Calculated properties

According to r2SCAN meta-GGA, orthorhombic ScIn2S4 [Imma] has a phonon-limited resistivity at 300 K along the best direction in r2SCAN of 152.45 μΩ cm, a ratio of the highest to the lowest resistivity by direction in r2SCAN of 1.20, a phonon-limited resistivity at 77 K by Ziman's formula in r2SCAN of 30.21 μΩ cm, a rise of the phonon-limited resistivity with temperature at 300 K in r2SCAN of 0.355 % per K, a Drude lifetime of the electrons at 300 K in r2SCAN of 3.5 fs and a plasma energy in r2SCAN of 2.92 eV.
According to r2SCAN meta-GGA, rhombohedral Li3Rh4As [R-3m] has a phonon-limited resistivity at 300 K along the best direction in r2SCAN of 13.68 μΩ cm, a ratio of the highest to the lowest resistivity by direction in r2SCAN of 1.10, a phonon-limited resistivity at 77 K by Ziman's formula in r2SCAN of 2.73 μΩ cm, a rise of the phonon-limited resistivity with temperature at 300 K in r2SCAN of 0.354 % per K, a Drude lifetime of the electrons at 300 K in r2SCAN of 9.9 fs and a plasma energy in r2SCAN of 5.91 eV.